Computed values

Compound  Symmetry  Theory  Result
magnesium nickel nitride (Mg$_{2}$NiN$_{2}$)  #12  PET-MAD-S 1.6 (machine-learned potential)  unit cell volume (Z = 4) 236.4 Å³; volume per atom 11.82 Å³
CdHg$_{7}$S$_{6}$Se$_{2}$  #156  r²SCAN  unit cell volume 431.0 Å³; number of formula units Z 1
Cs$_{2}$GeF$_{6}$  #225  r2SCAN+rVV10  unit cell volume (36 atoms) 694.8 Å³; volume per atom 19.30 Å³
intermetallic SmGa$_{6}$  #125  r²SCAN  cell volume V 269.8 Å³; number of atoms in the cell 14